{"formula": "CaLaCo2Al4", "sg": "P21/m", "case": "(001) surface", "xc": "RPBE", "remark": "on (001), next to Al, Ca, Co and La", "DFT-RPBE N₂ dissociation barrier starting from the gas-phase molecule [eV]": 0.29, "dissociation barrier of adsorbed N₂ (RPBE) [eV]": 0.98, "E_TS for N₂ dissociation in RPBE [eV]": 0.29, "RPBE dissociative adsorption energy of N₂ (adjacent fragments) [eV]": -0.79}